Calculated properties

The 119Sn Mössbauer spectrum of In2Sn (space group Fm-3m) was studied in r2SCAN, where its isomer shift against CaSnO3 or SnO2 (Sn) equals 2.30 mm/s and its quadrupole splitting (Sn) equals 0.00 mm/s.
The Mössbauer signal from 119Sn nuclei in SnAlO3 (space group P-31m) was studied in r2SCAN, where its isomer shift against CaSnO3 or SnO2 (Sn) equals 1.01 mm/s, its quadrupole splitting (Sn) equals 0.73 mm/s, its field gradient Vzz (Sn) equals -8.82 ×10²¹ V/m² and its field gradient's asymmetry (Sn) equals 0.00.
Within r2SCAN, the Mössbauer signal from 119Sn nuclei in SnV4C2Sb (space group P-6m2) is found to have an isomer shift against CaSnO3 or SnO2 (Sn) of 2.02 mm/s, a quadrupole splitting (Sn) of 2.35 mm/s, a field gradient Vzz (Sn) of -28.3 ×10²¹ V/m² and a field gradient's asymmetry (Sn) of 0.00.
Within r2SCAN, the 119Sn Mössbauer spectrum of AgCuSnF6 (space group P-31c) is found to have an isomer shift against CaSnO3 or SnO2 (Sn) of -0.08 mm/s, a quadrupole splitting (Sn) of -0.25 mm/s, a field gradient Vzz (Sn) of 2.96 ×10²¹ V/m² and a field gradient's asymmetry (Sn) of 0.00.